Calculated properties

Cd3Zn3(BO3)4 [R3] by r²SCAN => first-neighbor distance r(B–O) 1.38 Å, first-neighbor distance r(Zn–O) 1.93 Å, first-neighbor distance r(Cd–O) 2.17 Å
Ho3Si3O10F [P21/c] by r2SCAN shifted to the HSE06 gap (remark: 4f levels left out) => lowest photon energy with direct absorption coefficient α_dir ≥ 1 μm⁻¹ 7.61 eV, theoretical offset of the absorption onset above the band gap 0.59 eV, lowest photon energy with direct absorption coefficient α_dir ≥ 10 μm⁻¹ 8.11 eV, α_direct at λ = 589 nm 0.00 per μm, theoretical maximum power conversion efficiency of a 0.5 μm thick solar cell from direct absorption 0.0 %
C₁₀H₁₈O₂ [C2] by r2SCAN+rVV10 => average net Bader charge per C atom 0.10 e, average net Bader charge per H atom 0.08 e, average net Bader charge per O atom -1.20 e
ZnMn3Nb2O9 [P3c1] by r2SCAN+U => net magnetization 0.33 μB per atom
In₁₂PtY₄ [Im3̄m] by r²SCAN => Re ε_r at 633 nm wavelength -6.4, absorptive part ε_2 of the complex permittivity for 633 nm light 29
Nb₃B₂ [P4/mbm], N interstitial by r²SCAN (remark: sensitive to the k-mesh) => E_bind (single N interstitial) 0.17 eV
YNiPd [Imma] by r²SCAN => Y 4d partial density of states at the Fermi level per eV per Y atom 0.44, Ni 3d partial density of states at the Fermi level per eV per Ni atom 0.42, Pd 4d partial density of states at the Fermi level per eV per Pd atom 0.15
GaPt₂LaGe [P4/nmm] by r²SCAN => first-neighbor distance r(Pt–Ge) 2.47 Å, first-neighbor distance r(Pt–Ga) 2.56 Å, first-neighbor distance r(La–Pt) 3.30 Å
Au₄Pt₂Ba [I4/mmm] by PBEsol => ΔH_f -0.32 eV per atom
HfAg₂SO₆ [Fm3̄m] by r²SCAN (remark: doubtful) => directionally averaged hole effective mass (harmonic mean) 3.373 m_0
ordered Ba₀.₇₅Ca₀.₂₅Pd₂ [R3m] by r²SCAN => Ca-site V_zz -0.27 ×10²¹ V/m², asymmetry parameter of the electric field gradient at Ca 0.00, absolute value of the nuclear quadrupole coupling constant of calcium 0.268 MHz, position of the highest-frequency peak in the calcium NQR spectrum 0.057 MHz
In₂ScY [Pmmm] by r²SCAN => In 5p electron count per atom (filled states) 2.3, band center ε_5p − E_F of occupied In states -2.40 eV
HoZr3Ir2 [Pmc21], (121) surface by r²SCAN => surface energy γ 1.72 J m-2
Al₂Be₃C₃ [R3m] by HSE06 => theoretical E_g^dir 3.74 eV
InTi₂C [P6₃/mmc] by r²SCAN => electrical resistivity at 300 K 12.0 μΩ cm; vs experiment: resistivity = 20 μΩ cm (300 K)
Ca₂NH [Fd3̄m] by r²SCAN (remark: without LO-TO splitting) => ω_max(Γ) 755 cm-1